First-principles data

[r²SCAN with HSE06 band edges] Cu2 Ga1 O4 Sc1 (P-3m1, trigonal), scandium-site cobalt, at the chemical potential limit most favorable to the defect: midgap formation energy = -0.02 eV
[r²SCAN+rVV10 with HSE06 band edges] Al2 Cu2 S1 Te3 (C2, monoclinic), copper-site cobalt, at the chemical potential limit most favorable to the defect (remark: further charges may be stable): midgap formation energy = 0.81 eV
[r²SCAN+rVV10 with HSE06 band edges] Hg2 P2 Se6 (C2/c, monoclinic), selenium-site bromine, at (0.21, 0.11, 0.16), Wyckoff 8f, defect E_form minimized over allowed chemical potentials: midgap formation energy = 0.96 eV
[r²SCAN with HSE06 band edges] zirconium tetrafluoride (P2_1/c, monoclinic), native zirconium interstitial, at the chemical potential limit most favorable to the defect (remark: further charges may be stable): midgap formation energy = -6.25 eV
[r²SCAN with HSE06 band edges] CaAl4S7 (Pmn21), interstitial S, in the growth that favours it most (remark: further charges may be stable): midgap formation energy = 1.24 eV
[r²SCAN+rVV10 with HSE06 band edges] Rb2S2 (P-62m), Se on S's site, site 4h at 1/3 2/3 0.18, in the growth that favours it most (remark: further charges may be stable): midgap formation energy = 0.12 eV
[r²SCAN with HSE06 band edges] black zinc diphosphide, zinc-site vacancy, at (0.08, 0.25, 0.39), Wyckoff 4e, for the growth condition that minimizes the defect's E_f (remark: further charges may be stable): midgap formation energy = 1.49 eV
[r²SCAN with HSE06 band edges] zinc-blende gallium nitride (F-43m, cubic), nitrogen-site silicon, at the chemical potential limit most favorable to the defect: midgap formation energy = 6.50 eV
[r²SCAN+rVV10 with HSE06 band edges] magnesium thioaluminate (R-3m, rhombohedral), hydrogen interstitial, at the chemical potential limit most favorable to the defect: midgap formation energy = 1.35 eV
[r²SCAN+rVV10 with HSE06 band edges] Bi1 Sb3 Se6 (P2_1/m, monoclinic), native antimony interstitial, at the chemical potential limit most favorable to the defect (remark: further charges may be stable): midgap formation energy = 0.94 eV
[r²SCAN+rVV10 with HSE06 band edges] vanadium pentoxide (Pnma, orthorhombic), native oxygen interstitial, reservoirs: phases into which the host would decompose: midgap formation energy = 0.98 eV
[r²SCAN with HSE06 band edges] c-boron arsenide, arsenic-site oxygen, at the chemical potential limit most favorable to the defect: midgap formation energy = 4.75 eV
[r²SCAN with HSE06 band edges] Ag2 Mg1 S4 Si1 (I-4, tetragonal), silicon-site phosphorus, at the chemical potential limit most favorable to the defect: midgap formation energy = 1.06 eV
[r²SCAN with HSE06 band edges] boron subphosphide (R-3m, rhombohedral), phosphorus-site nitrogen, at the chemical potential limit most favorable to the defect: midgap formation energy = 1.93 eV
[r²SCAN+rVV10 with HSE06 band edges] As1 Cd2 P3 Sn2 (C2, monoclinic), tin-site antimony, at the chemical potential limit most favorable to the defect: midgap formation energy = 0.80 eV
[r²SCAN with HSE06 band edges] γ-yttrium disilicate, silicon-site arsenic, at the chemical potential limit most favorable to the defect: midgap formation energy = 1.16 eV